Q: What does MS0 give for HfPtSe2Te2 (C2/m) (remark: doubtful: it includes the strain energy of another functional's geometry)?
A: The ΔEf is -0.7 eV per atom.

Task: estimate the DFT-PBEsol result for Rh_Co in tetragonal CoLa5Sn (P4/mmm) (1/4 substitution).
Answer: electronic density of states near the Fermi level (within about 0.4 eV) 1.183 states/eV per atom

Task: estimate the r2SCAN+rVV10 result for orthorhombic BaBr5Rb2Tl (Cmc21).
Answer: volume 40 Å³ per atom

Task: estimate the DFT-r2SCAN result for cubic FeIrTi2 (Fm-3m).
Answer: magnetization 0.18 T and spin polarisation at the Fermi level 52 %

Q: What does DFT-r2SCAN give for monoclinic F2O9Sr2Ti4 (C2/m)?
A: The valence-band separation Ev1 − Ev2 is 0.02 eV.

Q: What does r2SCAN+rVV10 give for the SiC(100) (F-43m)/SnO2(100) (P42/mnm) interface, lattice match 2?
A: The work of separation W_sep is 3.43 J m⁻², the shortest film–substrate distance is 1.49 Å and the interfacial dipole is 0.645 eV.

Q: What does HSE06 with spin–orbit coupling give for n-type carriers in orthorhombic calcium peroxide (Immm)?
A: The Seebeck coefficient at 900 K and a carrier concentration of 1e+18 cm⁻³ is -711 μV/K, the Seebeck coefficient at 900 K and a carrier concentration of 1e+19 cm⁻³ is -513 μV/K, the Seebeck coefficient at 900 K and a carrier concentration of 1e+20 cm⁻³ is -318 μV/K and the Seebeck coefficient at 900 K and a carrier concentration of 1e+21 cm⁻³ is -140 μV/K.

Q: What does r2SCAN+rVV10 give for the NbN(10-10) (P-6m2)/BaZrO3(100) (Pm-3m) interface?
A: The shortest film–substrate distance is 2.16 Å and the interfacial dipole is 1.69 eV.

Task: estimate the DFT-r2SCAN result for La2NiCu (Amm2).
Answer: N(EF) 0.99 per eV per atom

Q: What does DFT-r2SCAN give for cubic Cl6CuRb2Rh (Fm-3m)?
A: The volume is 23 Å³ per atom.

Task: estimate the r2SCAN+U result for rhombohedral O3TiZr (R-3m).
Answer: ΔEf -3.2 eV per atom

Experiment gives FeTe (P4/nmm) an ordered moment of 2 μB (for Fe, approximate, slightly off-stoichiometric).
Task: estimate the MGGAC result for hexagonal iron telluride (P63/mmc).
Answer: electronic density of states near the Fermi level (within about 0.2 eV) 0.835 states/eV per atom, average band velocity magnitude at EF 3.415 10⁵ m/s, spin polarization around the Fermi energy -44.25 % and highest spin magnetic moment among all atomic sites 2.979 μB